DFT results

At the r2SCAN+U, harmonic level, Li2 Mn1 Ni1 O4 (I-4m2, no. 119) shows a ratio of the lowest phonon gap's upper edge to its lower (1 if there is no gap) by r2SCAN+U of 1, a zero-point energy by r2SCAN+U of 67.9 meV per atom and a vibrational entropy at 298 K by r2SCAN+U of 129.6 J/(mol K).